HSE03 run on TiCo2Nb (Fm-3m) finished: magnetic moment = 3.13 μB/formula unit
vdW-DF-cx run on EuLiPSe4 (Ama2) (remark: in its own antiferromagnetic order) finished: magnetic moment = 0.00 μB/formula unit
PBE+U run on CrKNa2F6 (Fm-3m) finished: total magnetic moment per formula unit = 3.0 μB
r2SCAN run on AuLu3O6 (C2/m) finished: magnetic moment per formula unit = 0.00 μB
r2SCAN run on PtIrKGeAs (Imm2) finished: net magnetic moment = 0.00 μB per formula unit
r2SCAN run on Al2Ti3O (P4132) finished: magnetic moment = 0.00 μB/formula unit
r2SCAN run on PdTiHf2N (P4/mmm) finished: magnetic moment = 0.00 μB/formula unit
r2SCAN run on NpY3S4 (R-3m) finished: total magnetic moment = 4.33 μB/formula unit
r²SCAN+U run on VCaF4 (I41md) finished: total magnetic moment = 3.0 μB per formula unit
PBEsol run on Cu3Fe2Co (Pm) (remark: another spin order may be lower) finished: total magnetic moment = 6.51 μB per formula unit
r2SCAN run on La2Re2O (Fd-3m) finished: net magnetic moment = 0.00 μB/formula unit
HSE06 run on LaY7O12 (C2/c) finished: magnetic moment = 0.00 μB/formula unit